{"formula": "glassy Fe–Si–B (81 at.% Fe, 5 at.% Si and 14 at.% B)", "xc": "DFT-r2SCAN", "remark": "a learned potential made the glass", "harmonic specific heat at 500 K [kJ/(kg K)]": 0.491, "harmonic specific heat at 600 K [kJ/(kg K)]": 0.499}